First-principles data

r²SCAN run on DyCuOSe [P4/nmm] finished: rms displacement at 298 K (Dy, c) = 0.081 Å, rms displacement at 298 K (Dy, perpendicular to c) = 0.070 Å, rms displacement at 298 K (Cu, c) = 0.142 Å, rms displacement at 298 K (Cu, perpendicular to c) = 0.142 Å, rms displacement at 298 K (O, c) = 0.091 Å, rms displacement at 298 K (O, perpendicular to c) = 0.071 Å
r²SCAN run on MgPd3B [Cm] finished: width of hyperbolic range = 0.00 eV, mean interband ε2 from 800 to 2500 nm = 38
r²SCAN+rVV10 run on Tl2Ca(CO3)2 [R-3m] finished: field gradient Vzz (C) = 3.00 ×10²¹ V/m², field gradient's asymmetry (C) = 0.00, field gradient Vzz (O) = 11.8 ×10²¹ V/m², field gradient's asymmetry (O) = 0.92, quadrupole coupling size (O) = 7.30 MHz, highest NQR line (O) = 1.95 MHz
HSE06 with spin–orbit coupling run on ZnInGeAs3 [Cm] finished: electron mass in the lightest direction = 0.034 m_e, electron mass in the heaviest direction = 0.065 m_e, electron density of states mass = 0.038 m_e, effective density of conduction states at 300 K = 1.9e+17 per cm³, hole mass = 0.20 m_e, hole mass in the lightest direction = 0.085 m_e
r²SCAN run on Mn0.25Ti0.75B2 [P6/mmm], randomly substituted solid solution finished: volume = 8 Å³ per atom
r²SCAN run on SrAuAl [P4/nmm] finished: nearest neighbours (Au–Al) = 2.63 Å, nearest neighbours (Sr–Au) = 3.35 Å
r²SCAN with spin–orbit coupling run on SiP [R-3m], electrons (remark: The undoped crystal's own electrons and holes change the coefficient by 10 μV/K or more up to 10¹⁸ per cm³ at 600 K and up to 10¹⁹ at 900 K, and the second set's often at heavier doping and lower temperature too. Those values hang on the gap, and on giving electrons and holes the same relaxation time. r2SCAN usually makes a gap too narrow. HSE06 gives these bands a gap of 1.09 eV) finished: Seebeck coefficient at 900 K (doping 1e+18 per cm³) = -251 μV/K, Seebeck coefficient at 900 K (doping 1e+19 per cm³) = -504 μV/K, Seebeck coefficient at 900 K (doping 1e+20 per cm³) = -337 μV/K, Seebeck coefficient at 900 K (doping 1e+21 per cm³) = -158 μV/K
r²SCAN+rVV10 run on antifluorite K2S(111) on antifluorite Na2Te(111) finished: work of separation = 0.566 J/m², shortest distance across = 2.74 Å, interface dipole = -0.878 eV
r²SCAN+rVV10 run on Ge4TeSe3 [R3m], at T = 300 K finished: frequency below which heat is carried (50%) = 50 cm-1, frequency below which heat is carried (90%) = 123 cm-1
r²SCAN+U run on RbCr3O8 [C2/m] finished: electron effective mass = 5.20 electron masses
TPSS run on Ti2W2CN [I-4m2] (remark: doubtful: it includes the strain energy of another functional's geometry) finished: formation energy = -0.6 eV per atom
r²SCAN with HSE06 band edges run on hexagonal La2O3 [P-3m1], Ag on La's site, in the growth that favours it most (remark: further charges may be stable) finished: formation energy with Fermi level at valence band top (charge -4) = 15.67 eV
PBEsol run on PtPd3Ni4 [I4/mmm], +3% (001) biaxial strain, out-of-plane dimension fixed finished: density of states within about 0.2 eV of the Fermi level = 1.643 states/eV per atom, spin polarisation near the Fermi level = -72.27 %, largest spin moment on one atom = 0.786 μB, energy relative to the unstrained cell = 30.46 meV/atom, mean in-plane stress, positive in tension = 11.92 GPa
ensemble Monte Carlo (on r²SCAN's valleys corrected by HSE06, with an input set by hand) run on SrHg2Se2S [Cmc2_1], bands: hse06, direction: fastest, kelvin: 300, field: 100, length: 50, deformation: 0.5 (remark: with an input chosen by hand, with imaginary phonons left out, with the atoms held under strain) finished: mean velocity of electrons over their first 50 nm at 100 kV/cm = 1.75 10⁷ cm/s, electron mobility along the field by Monte Carlo = 210 cm²/(V s)
r²SCAN run on MgAu6Zn12 [R-3] finished: nearest neighbours (Au–Zn) = 2.61 Å, nearest neighbours (Zn–Zn) = 2.61 Å, nearest neighbours (Mg–Au) = 2.75 Å
r²SCAN run on Ag6Au5Sn [Immm] finished: mean Bader charge (Ag) = 0.16 e, mean Bader charge (Au) = -0.30 e, mean Bader charge (Sn) = 0.56 e
r²SCAN run on Ca5YGa6 [Immm] finished: elastic constant (C44) = 46.1 GPa, elastic constant (C55) = 13.5 GPa, elastic constant (C66) = 42.2 GPa
r²SCAN+rVV10 run on K5OBrCl2 [Immm] finished: quadrupole coupling size (Br) = 20.3 MHz, highest NQR line (Br) = 10.2 MHz, field gradient Vzz (Cl) = -0.82 ×10²¹ V/m², field gradient's asymmetry (Cl) = 0.70, quadrupole coupling size (Cl) = 1.63 MHz, highest NQR line (Cl) = 0.878 MHz
r²SCAN run on Cm3Si2S8I [C2/c] finished: field gradient Vzz (Si) = -0.99 ×10²¹ V/m², field gradient's asymmetry (Si) = 0.32, field gradient Vzz (I) = -22.5 ×10²¹ V/m², field gradient's asymmetry (I) = 0.28, quadrupole coupling size (I) = 374 MHz, highest NQR line (I) = 111 MHz
RPBE run on full-Heusler Co2MnAl(110) surface, slab: large finished: adsorption energy of O by RPBE = -0.713 eV
r²SCAN+rVV10 shifted to the HSE06 gap run on C12H21NO2 [Cc] finished: refractive index at 589 nm (at 28° from a) = 1.59, refractive index at 589 nm (at 40° from c) = 1.62, refractive index at 589 nm (along b) = 1.66
r²SCAN+rVV10 run on TlBaBiTeO6(100) surface [P4/nmm] (remark: perhaps lowered by a distortion) finished: surface energy = 0.8 J/m²
r²SCAN run on Sr2UNpN6 [C2/m] finished: states at the Fermi level = 0.47 per eV per atom
r²SCAN run on melt-quenched amorphous Si0.59B0.24Na0.17O1.625 (remark: a learned potential made the glass) finished: static dielectric constant = 4.866